Calculated properties

Task: estimate the vdW-DF2 result for SnTi2C MAX phase.
Answer: cell volume V 128.2 Å³, number of atoms in the cell 8 and volume per atom 16.03 Å³

Task: estimate the r2SCANh result for Ga7Cu8SiO16 (space group C2/m).
Answer: volume of the conventional unit cell 686.7 Å³ and number of atoms in the cell 64

Q: What does r2SCAN+rVV10 give for TiHf3N2Cl4 (space group Pm)?
A: The conventional cell volume (10 atoms) is 168.2 Å³ and the volume per atom is 16.82 Å³.

Q: What does GFN1-xTB (tight binding) give for Ge2Si (space group P3m1)?
A: The cell volume (Z = 4) is 281.9 Å³ and the volume per atom is 23.49 Å³.

Q: What does r²SCAN give for Na4Pd7Ga6 intermetallic (space group Im-3m)?
A: The unit-cell volume is 576.0 Å³ and the number of formula units Z is 2.

Task: estimate the HSE result for Cs4NiPtAs4 (space group C2/m).
Answer: unit cell volume 675.0 Å³, number of atoms in the cell 20 and volume per atom 33.75 Å³

Task: estimate the CAM-B3LYP result for BiInRb2BrCl5 (space group P1).
Answer: volume of the unit cell 379.6 Å³ and number of formula units Z 1

Q: What does GGA-PBE give for full-Heusler AlRu2Ti?
A: The cell volume is 225.7 Å³ and the number of atoms in the cell is 16.

Q: What does r²SCAN give for IrCu3 (space group I4/mmm)?
A: The unit cell volume is 98.21 Å³, the number of atoms in the cell is 8 and the volume per atom is 12.28 Å³.

Task: estimate the r2SCAN+U result for BaFeAlO4 (barium iron aluminum oxide) (space group C2).
Answer: unit-cell volume (Z = 4) 438.5 Å³

Q: What does PBE+U give for ScAg2CoF7 (scandium silver cobalt fluoride) (space group Imma)?
A: The unit-cell volume (Z = 4) is 646.8 Å³.

Task: estimate the MACE-MPA-0 (machine-learned potential) result for Zr2Au intermetallic (space group I4/mmm).
Answer: unit cell volume 126.6 Å³ and number of formula units Z 2